Computed values

Task: estimate the r2SCAN result for PaAlC2 (P3m1, No. 156).
Answer: net moment 0.00 μB/formula unit

Task: estimate the r2SCAN result for Ba4AgGa6AsSe10S6 (Pm, No. 6).
Answer: total spin moment 0.00 μB per formula unit

Q: What does r²SCAN+U give for Mn2HF3 (P-421m, No. 113)?
A: The magnetic moment per formula unit is 0.00 μB.

Task: estimate the r²SCAN+rVV10 result for Na2Li3AuO4 (C2/m, No. 12).
Answer: magnetic moment per formula unit 0.00 μB

Q: What does r2SCAN give for CrSnO2 (R-3m, No. 166) (remark: the magnetic order is undecided)?
A: The net magnetic moment is 2.97 μB per formula unit.

Q: What does r2SCAN give for Ba4Ir6O19 (I23, No. 197)?
A: The magnetic moment per formula unit is 0.00 μB.

Task: estimate the PBEsol result for NiFe (R-3m, No. 166).
Answer: magnetic moment 3.14 μB per formula unit

Q: What does r2SCAN give for Cu4Al (P213, No. 198)?
A: The net moment is 0.00 μB/formula unit.

Q: What does optPBE-vdW give for Fe2Co3Ni2 (R3m, No. 160) (remark: another spin order may be lower)?
A: The total magnetic moment is 11.04 μB/formula unit.

Q: What does r2SCAN give for CIPS (CuInP2S6)?
A: The total spin moment per formula unit is 0.00 μB.

Q: What does r2SCAN give for Sc3Rh4Zn5 (P-3m1, No. 164)?
A: The total spin moment is 0.00 μB/formula unit.

Task: estimate the r²SCAN+rVV10 result for La2SnAs (Cmcm).
Answer: magnetic moment 0.00 μB/formula unit

Q: What does r²SCAN+rVV10 give for CoH3TeO6 (P63, No. 173)?
A: The magnetic moment per formula unit is 0.00 μB.

Q: What does r2SCAN give for FeCoPtNi (Pm, No. 6) (remark: another spin order may be lower)?
A: The net magnetic moment per f.u. is 5.84 Bohr magnetons.

Task: estimate the PBE+D3(BJ) result for Hf2VS6 (C2/m, No. 12) (remark: another spin order may be lower).
Answer: net magnetic moment per f.u. 1.00 Bohr magnetons

Task: estimate the r2SCAN result for Sr3CaMn2O8 (P4mm, No. 99).
Answer: magnetic moment 0.00 μB per formula unit